* TiNi/4H-SiC(000-1) interface: DFT (r2SCAN) interfacial energy γ 1.01 J/m²
* SrSi/Si(110) interface: DFT (r2SCAN) interfacial energy γ 0.69 J/m²